Computed values

We ran MACE-MPA-0 (machine-learned potential) on CoAl7 (P2/m, #10) and found that its unit cell volume is 120.7 Å³ and its number of atoms in the cell is 8.

When Zr3N4 (Pnma) is calculated with r2SCAN, the unit cell volume is 347.8 Å³ and the number of formula units Z is 4.

When sphalerite ZnSe is calculated with r2SCAN, the unit cell volume is 181.3 Å³, the number of atoms in the cell is 8 and the volume per atom is 22.67 Å³.

When ordered Au3Sn0.5Ge0.5 (Pmm2, #25) is calculated with PBE, the unit cell volume (8 atoms) is 152.0 Å³.

We ran GFN1-xTB (tight binding) on B4N3P (Cm, #8) and found that its unit cell volume is 118.8 Å³, its number of formula units Z is 2 and its volume per atom is 7.425 Å³.

We ran rVV10 on natrotantite (Na2Ta4O11) and found that its unit cell volume (hexagonal axes, Z = 6) is 1271 Å³.

When Tl4CdI6 (P4/mnc, #128) is calculated with PBEsol, the unit cell volume is 778.1 Å³ and the number of atoms in the cell is 22.

We ran PBE+U on CsNiSi3O8 (C2, #5) and found that its unit cell volume (Z = 4) is 823.7 Å³.

We ran MACE-MPA-0 (machine-learned potential) on CsCl-type RuAl and found that its unit cell volume is 27.25 Å³, its number of atoms in the cell is 2 and its volume per atom is 13.63 Å³.

We ran PBEsol+D3 on Li5PS (P4/mmm, #123) and found that its unit cell volume is 94.83 Å³ and its number of atoms in the cell is 7.

When Ce3Te4 (I-43d, #220) is calculated with r2SCAN, the unit cell volume (28 atoms) is 908.3 Å³ and the volume per atom is 32.44 Å³.

We ran PBE on Mg4CdO5 (Immm, #71) and found that its unit cell volume is 210.1 Å³ and its number of formula units Z is 2.